Calculated properties

DFT (r2SCAN) run on Na2RuO3 (C2/c) finished: net moment per formula unit = 0.00 μB